Task: estimate the r²SCAN result for tetragonal MoHf₄Ge₃ in I4/mcm.
Answer: reflectance dip wavelength 510 nm and reflectance at the dip minimum 42 %

Task: estimate the r²SCAN result for trigonal Zr₆CN in P-31c.
Answer: reflectance dip wavelength 740 nm and reflectance at the dip minimum 51 %

Q: What does r²SCAN give for orthorhombic Cu₄Li₅P₆ in Immm?
A: The reflectance dip wavelength is 630 nm and the reflectance at the dip minimum is 20 %.

Task: estimate the r²SCAN result for tetragonal AuVZr₂ in P4/mmm.
Answer: reflectance dip wavelength 440 nm and reflectance at the dip minimum 45 %

Q: What does r²SCAN give for Lu3Ir2Ge3 in Cmcm?
A: The reflectance dip wavelength is 520 nm and the reflectance at the dip minimum is 39 %.

Q: What does r2SCAN+rVV10 give for tetragonal AgCuBaSb₂ in P4/nmm?
A: The reflectance dip wavelength is 670 nm and the reflectance at the dip minimum is 33 %.

Task: estimate the r²SCAN result for tetragonal InIr₄La₂Si₃ in P-4m2.
Answer: reflectance dip wavelength 440 nm and reflectance at the dip minimum 42 %

Task: estimate the r²SCAN result for Sc4Os7Ge6 in Im-3m.
Answer: reflectance dip wavelength 510 nm and reflectance at the dip minimum 43 %